First-principles data

With the study of a defect (r2SCAN, against HSE06's band edges), we obtain for interstitial H (Hᵢ) in tetragonal Mg₃BN₃ [P4/mmm, tetragonal] a defect formation energy E_f (E_F at midgap, most favorable chemical potentials) of 0.41 eV.